Simulation summary

Task: estimate the PBEsol result for a neutral V-on-Al antisite in ZnVAlO4 [Imma] (28-atom cell).
Answer: density of states within about 0.4 eV of the Fermi energy 0.351 states/eV per atom, spin polarisation in the vicinity of the Fermi level 92.27 %, M_tot per cell 10 μ_B and maximum spin magnetic moment on a single atom 1.568 μ_B

Task: estimate the r2SCAN with HSE06 band edges result for Cu vacancy in 2H-YCuO2 [P63/mmc] (remark: further charges may be stable).
Answer: full width at half maximum of the emission band at 300 K for electron capture at charge 0 0.46 eV